Computed values

Na6O2ClI (space group P4/mmm, No. 123); MACE-MPA-0 (machine-learned potential); unit cell volume (10 atoms): 206.6 Å³
LaNi4Sn12 (space group Im-3); r2SCAN meta-GGA; cell volume (34 atoms): 774.5 Å³